First-principles data

compound	space group	method	volume of the conventional unit cell (20 atoms) [Å³]
Cl6KPbRb2	P2_1/c	r²SCAN+rVV10	646.2